crystal  space group  system  method  result
calcium iodide  R-3m  nanosheet, 4 monolayers  HSE06+D3  cleavage energy 0.11 J/m2
Ca8Mg2Ni  C2/m  -  r2SCAN  site moments (Ni) -0.11 μB
KCaSbBr2Cl4  C2  -  r2SCAN  electron effective mass 1.11 m_e
Rb2CuCr4O14·2H2O  P-1  -  r2SCAN  bulk modulus 18 GPa